According to r2SCAN+rVV10, InS(010) on cubic CdSe(110) has a W_sep of 0.72 J/m^2, a minimum distance across the interface d_min of 2.51 Å and an interface dipole of 0.86 eV.